At the HSE06+D3 level, Mg₇Ga₈GeSe₁₂S₈ (P3m1) shows a magnetic moment of 0.0 Bohr magnetons per atom.

According to DFT-r2SCAN, LaIrO₄ (P2₁/c) has a magnetic moment of 0.0 Bohr magnetons per atom.

According to DFT-r2SCAN, Ti₂Mn₁₂P₇ (P6̄) has a magnetic moment of 0.0 Bohr magnetons per atom.

At the DFT-r2SCAN level, Cu₃Sb(PO₄)₄ (Pm) shows a magnetic moment of 0.0 Bohr magnetons per atom.

According to r2SCAN+rVV10, BaPd2Sn (Pmmn) has a magnetic moment of 0.0 Bohr magnetons per atom.

According to DFT-r2SCAN, Co₃Al (P4/mmm) has a magnetic moment of 1.2 Bohr magnetons per atom.

According to rev-vdW-DF2, Al₂TeSe₂ (Cc) has a magnetic moment of 0.0 Bohr magnetons per atom.

At the PBE+D3 level, rock-salt vanadium nitride shows a magnetic moment of 0.0 Bohr magnetons per atom.